Computed values

Crystal	Space group	System	Functional	Remark	Result	experiment
Hf<sub>2</sub>TiMnAl<sub>3</sub>	P6mm, no. 183	-	DFT-PBEsol	-	lowest optical phonon at the zone centre (negative if imaginary) 117.4 cm⁻¹	-
calcium magnesium disilicate diopside	-	La<sub>Ca</sub>, Δμ at the growth limit of lowest defect ΔH<sub>f</sub>	r²SCAN with HSE06 band edges	further charges may be stable	formation energy with Fermi level in mid gap -0.36 eV	-
CdZn<sub>3</sub>Se<sub>2</sub>STe	Cm, no. 8	-	LAK	-	mean electron mass 0.16 electron masses	-
FeVTe<sub>3</sub>	P2<sub>1</sub>/m, no. 11	-	r²SCAN+rVV10	-	electrons per atom (filled shells, Fe 3d) 6.6; band centre from the Fermi level (filled shells, Fe 3d) -3.46 eV; electrons per atom (filled shells, V 3d) 3.9; band centre from the Fermi level (filled shells, V 3d) -1.84 eV; electrons per atom (filled shells, Te 5s) 1.9; band centre from the Fermi level (filled shells, Te 5s) -11.38 eV	-
La4Co3MnO12	P-1	-	r²SCAN+U	-	mean phonon frequency (La) 127 cm-1; mean phonon frequency (Co) 271 cm-1; mean phonon frequency (Mn) 344 cm-1; mean phonon frequency (O) 379 cm-1	-
Gd6CrSi2S14	P1	-	DFT (r2SCAN)	-	electron mass (at 7° from the normal to the bc plane) 3.4 m_e; electron mass (at 8° from [01−1]) 5.2 m_e; electron mass (at 5° from [011]) 16 m_e	-
film of CuInTe<sub>2</sub> (110) on ZnTe (110)	-	-	r²SCAN+rVV10	-	work of separation 0.89 J/m²; shortest distance across 2.55 Å; interface dipole 0.00 eV	-
scandium sesquiselenide	R-3, no. 148	holes	r²SCAN + spin-orbit coupling	The undoped crystal's own electrons and holes change the coefficient by 10 μV/K or more up to 10¹⁸ per cm³ at 900 K, and the second set's often at heavier doping and lower temperature too. Those values hang on the gap, and on giving electrons and holes the same relaxation time. r2SCAN usually makes a gap too narrow. HSE06 gives these bands a gap of 1.68 eV	highest power factor over relaxation time (with a coefficient of at least 100 microvolt per K, 300 K) 4.3 ×10¹⁰ W/(m K² s)	-
Tl2AcNp3O12	C2/m	-	r²SCAN+U	-	volume 17.5 Å³ per atom	-
Sc<sub>2</sub>SbS	R-3m, no. 166	-	DFT (r2SCAN)	metallic, and in good metals electrons carry most of the heat	electronic thermal conductivity by Wiedemann Franz at 300 K 18 W/(m K); bulk over shear modulus 1.58; longitudinal sound speed 5.70 km/s; transverse sound speed 3.34 km/s; mean sound speed 3.71 km/s; Debye temperature 398 K; minimum lattice thermal conductivity 0.90 W/(m K)	-
SiGe (110) with an AlGaAs<sub>2</sub> (112) [zincblende (110)] overlayer, lattice match 2	-	-	r²SCAN+rVV10 with dielectric-dependent hybrid r²SCAN band edges	not checked against measurements	valence offset (film less substrate) -0.70 eV; conduction offset (film less substrate) 0.14 eV	-
Ni<sub>2</sub>GaSi	P4/mmm, no. 123	Pd<sub>Ni</sub>, 1/16 substitution	DFT-PBEsol	-	substitution energy 0.24 eV	-
C<sub>13</sub>H<sub>14</sub>O<sub>5</sub>	P2<sub>1</sub>, no. 4	-	r²SCAN+rVV10	-	bulk modulus 15 GPa	-
Nd<sub>4</sub>B<sub>4</sub>O<sub>11</sub>F<sub>2</sub>	C2/c, no. 15	-	DFT (r2SCAN)	-	mean electron mass 3.00 electron masses	-
Ni(H<sub>2</sub>PO<sub>2</sub>)<sub>2</sub>·6H<sub>2</sub>O	C2/c, no. 15	-	r²SCAN+rVV10	-	energy above hull 49 meV/atom; cohesive energy 3.79 eV/atom; density 1.99 g/cm³	Ni(H2PO2)2(H2O)6 (cubic): density = 1.82 g/cm³
Cs<sub>4</sub>PtP<sub>2</sub>S<sub>8</sub>	P-1, no. 2	-	r²SCAN+rVV10	-	energy of formation -1.04 eV per atom	-
amorphous ZrO<sub>2</sub> with a crystalline TiZrN<sub>2</sub> metal gate, with 7 interfacial O atoms per nm²	-	-	r²SCAN with HSE06 band edges	a learned potential made the glass; doubtful	hole barrier 3.308 eV	-
AgTe	Fm-3m	(311) surface	r²SCAN+rVV10	-	surface energy 0.48 J/m²	-
CaGe4O9	C2	-	DFT (r2SCAN)	-	shear modulus 55 GPa; Young's modulus 145 GPa	-
Ti<sub>4</sub>TaB<sub>6</sub>	Cmmm, no. 65	-	DFT (r2SCAN)	-	calculated band gap 0.00 eV	-
BaSc<sub>2</sub>Si<sub>3</sub>O<sub>10</sub>	P2<sub>1</sub>/m, no. 11	neutral V<sub>Sc</sub>, Sc-rich regime	DFT (r2SCAN)	-	unrelaxed formation energy 16.73 eV; change of net moment 1 μB	-
Hf<sub>2</sub>IrPtSnBi	Pmm2, no. 25	-	hybrid DFT (HSE06)	-	calculated least direct gap 1.04 eV	-
Cs<sub>3</sub>NaZn<sub>2</sub>Cl<sub>8</sub>	P-3m1, no. 164	-	r²SCAN+rVV10	-	mean electron mass 0.44 electron masses	-
Rb<sub>4</sub>BaU<sub>3</sub>O<sub>12</sub>	Im-3m, no. 229	-	DFT (r2SCAN)	-	energy above hull 20 meV/atom; cohesive energy 5.78 eV/atom; density 6.56 g/cm³; formation energy with spin-orbit coupling -3.034 eV/atom	-
LaRu2PdGa4	R-3m	-	DFT (r2SCAN)	-	width of hyperbolic range 0.00 eV; mean interband ε2 from 800 to 2500 nm 31	-
fluorine interstitial at the interface between Al<sub>0.25</sub>Ga<sub>0.75</sub>As and the GaAs(001) substrate	-	1.56×10¹⁴/cm²	hybrid DFT (HSE06)	-	segregation energy (from the interior of GaAs) -0.62 eV; segregation energy (from the interior of Al0.25Ga0.75As) -0.03 eV; partition energy (inside Al0.25Ga0.75As less inside GaAs) -0.59 eV	-
BaMgP2O7	P21/c	-	hybrid DFT (HSE06)	-	calculated band gap 7.29 eV	-
SrLuCuS3	Cmcm	N on S's site, site 4c at 0 0.93 0.25	hybrid DFT (HSE06)	further charges may be stable	transition level above valence band (0/-1) 0.39 eV; transition level below conduction band (0/-1) 1.88 eV	-
Y<sub>2</sub>CrB<sub>6</sub>	Pbam, no. 55	-	DFT (r2SCAN)	-	largest spin moment within a sphere 1.95 μB; best other order less best altermagnet -28 meV per magnetic atom	-
BaZrN<sub>2</sub>	P4/nmm, no. 129	Al<sub>Zr</sub>	r²SCAN with HSE06 band edges	-	unpaired electrons (charge +1) 0.00; unpaired electrons (charge 0) 1; unpaired electrons (charge -1) 0.00	-
VCoGa<sub>2</sub>	P4/mmm, no. 123	-	DFT (r2SCAN)	-	field gradient Vzz (V) 3.47 ×10²¹ V/m²; field gradient's asymmetry (V) 0.03; quadrupole coupling size (V) 4.36 MHz; highest NQR line (V) 0.934 MHz; field gradient Vzz (Co) 3.93 ×10²¹ V/m²; field gradient's asymmetry (Co) 0.25	-
TaNbFe<sub>2</sub>Sb<sub>2</sub>	Pm, no. 6	57Fe Mössbauer spectrum	DFT (r2SCAN)	-	mean isomer shift against α-iron 0.02 mm/s	-